DFT results

Calculations on ZrNiCuAl (F4̄3m) with DFT (PBEsol) yield a formation energy of -0.52 eV/atom.